Calculations on cubic Ti3Fe4Co8 (space group #221) with DFT (r2SCAN) yield a net moment of 20.09 μB/formula unit.
With DFT (r2SCAN), we obtain for orthorhombic manganese diphosphide (MnP2) (space group #58) a net moment of 0.00 μB per formula unit.
With DFT (PBE), we obtain for tetragonal RuFe2Pt (space group #123) a net magnetic moment of 0.00 μB per formula unit.
Calculations on tetragonal Tl4PdI6 (space group #128) with r2SCAN+rVV10 yield a magnetic moment of 0.00 μB/formula unit.
With r2SCAN+U, we obtain for tetragonal Cs3Ni2F7 (space group #139) a net magnetic moment per formula unit of 0.00 μB.
With r2SCAN+U, we obtain for monoclinic KFeO(CO3) (space group #14) a magnetic moment of 0.00 μB per formula unit.
Calculations on Mn3GeO6 (space group R3) with DFT (PBE) yield a total magnetic moment per formula unit of 0.00 μB.
With r2SCAN+U, we obtain for trigonal MgCoF6 (space group #163) a magnetic moment of 0.00 μB/formula unit.
With DFT (r2SCAN), we obtain for cubic NaLa2Ta3O11 (space group #201) a total magnetic moment of 0.00 μB/formula unit.
Calculations on hexagonal Zr10Ir3Pt3 (space group #189) with DFT (r2SCAN) yield a net magnetic moment of 0.00 μB per formula unit.
Calculations on rhombohedral Ca2RuZn3 (space group #166) with DFT (r2SCAN) yield a magnetic moment per formula unit of 0.00 μB.
Calculations on monoclinic Ca2CrTaO6 (space group #12) with DFT (r2SCAN) (remark: other calculations of this phase find no net moment) yield a net magnetic moment of 3.0 μB/formula unit.